formula  symmetry  functional  cell volume (Z = 1) [Å³]
GdNi₅  No. 191  DFT-r2SCAN  80.10